DFT results

Within r2SCAN+DMFT at 600 K with a fixed double counting, Fe₁₂Mn₁₇ (I4̄3m) (double counting: fixed, bands: r2scan, kelvin: 600) is found to have a relative change in resistivity for a tenfold reduction in the assumed scattering rate of 2 %, a DMFT power factor in the paramagnetic state at 600 K of 0.2 μW/(cm K²) and an electronic thermal conductivity κ_e in the paramagnetic state at 600 K from DMFT of 11.2 W m⁻¹ K⁻¹.